Simulation summary

CuPt-ordered GaAlAs2 in R3m | PET-OMat-S (machine-learned potential) | unit cell volume (hexagonal axes): 284.1 Å³ | number of atoms in the cell: 12
Hf2TiO6 in P42/mnm | r2SCAN0 | cell volume (Z = 2): 209.7 Å³